Calculated properties

NaBrO2·3H2O (P-1) by r²SCAN+rVV10 → heat capacity at constant volume (50 K) 46 J/(mol K), heat capacity at constant volume (100 K) 94 J/(mol K), heat capacity at constant volume (200 K) 148 J/(mol K), heat capacity at constant volume (298 K) 183 J/(mol K), heat capacity at constant volume (600 K) 235 J/(mol K), heat capacity at constant volume (1000 K) 265 J/(mol K)
Ti4Fe3Ga (Im-3m) by a learned potential, quasi-harmonic to first order, at constant pressure, without any electrons' part, on a structure that the potential relaxed and DFT didn't → molar heat capacity Cp at 300 K using a machine-learning force field 184.8 J/(mol K)